Simulation summary

[r2SCAN+rVV10] Rb2CeTbSe4 (P2/m): heat of formation = -2.0 eV per atom
[r2SCAN] Nb2SnC MAX phase: hyperbolic window width = 0.00 eV, absorptive part ε_2 of the interband dielectric function averaged from 800 to 2500 nm = 36
[HSE06] AuCrSe2 (R3m): effective mass of electrons = 0.31 m0
[r2SCAN] IrCoGa2 (P4/mmm): heat of formation = -0.3 eV per atom
[r2SCAN] BaMgAg2In (I-4m2): elastic shear modulus = 12.8 GPa, Young modulus = 35.1 GPa, Poisson's ratio (μ) = 0.37, ρ = 6.14 g/cm3, bulk modulus B = 44.3 GPa, Ranganathan–Ostoja-Starzewski anisotropy index = 0.93
[r2SCAN] BaRhF6 (R-3): average QTAIM charge of Ba = 1.79 e, average QTAIM charge of Rh = 2.01 e, average QTAIM charge of F = -0.63 e
[HSE06 + SOC] SrZn2As2 (P-3m1), electrons as charge carriers: Seebeck coefficient (1e+18 cm⁻³ doping, 900 K) = -591 μV/K, Seebeck coefficient (1e+19 cm⁻³ doping, 900 K) = -398 μV/K, Seebeck coefficient (1e+20 cm⁻³ doping, 900 K) = -221 μV/K, Seebeck coefficient (1e+21 cm⁻³ doping, 900 K) = -93 μV/K
[r2SCAN] MgGa2TiO6 (R3): band gap pressure coefficient = 11.7 meV/GPa, calculated ∂E_g/∂(ln V) = -2.40 eV, calculated a_V (lowest direct gap) = -2.61 eV, bulk modulus B = 204 GPa
[r2SCAN] VFe5Si4 (P4/mmm): V_zz at the V nucleus = 3.17 ×10²¹ V/m², vanadium electric field gradient (EFG) asymmetry parameter = 0.04, magnitude of C_Q(V) = 3.98 MHz, highest nuclear quadrupole resonance frequency of vanadium = 0.853 MHz
[r2SCAN] afwillite (Ca3Si2O6(OH)2·2H2O): elastic constant C46 = -4.6 GPa
[r2SCAN] ZnGa4P4S (R3m), biaxially strained by +0.5% in the (11-20) plane (remark: without LO-TO splitting): highest optical phonon frequency at Γ = 381 1/cm
[r2SCAN] Ba2Sr3Mg4 (P-3m1): elastic shear modulus = 7.9 GPa, Young modulus = 20.5 GPa, Poisson's ratio (μ) = 0.29, ρ = 2.82 g/cm3, bulk modulus B = 16.5 GPa, Ranganathan–Ostoja-Starzewski anisotropy index = 3.3
[r2SCAN] Ti2MnCu (P4/mmm): V_zz at the Ti nucleus = 2.02 ×10²¹ V/m², titanium electric field gradient (EFG) asymmetry parameter = 0.04, magnitude of C_Q(Ti) = 12.1 MHz, highest nuclear quadrupole resonance frequency of titanium = 2.59 MHz, V_zz at the Mn nucleus = -1.17 ×10²¹ V/m², manganese electric field gradient (EFG) asymmetry parameter = 0.00
[r2SCAN+rVV10 shifted to the HSE06 gap] RbTlBeCl4 (P2_1/m): static refractive index n(0) = 1.78, electronic part of the relative permittivity (ε_el) = 3.16, refractive index n (λ = 589 nm) = 1.81, long-wavelength birefringence = 0.014, refractive-index anisotropy at 589 nm = 0.017, Abbe no. = 35
[r2SCAN+rVV10] SrRhB (P4/nmm): average QTAIM charge of Rh = -0.52 e, average QTAIM charge of B = -0.50 e
[r2SCAN] Ca2V2O7 (P-1), neutral vacant vanadium site: ΔM_tot per vacancy = 1 μ_B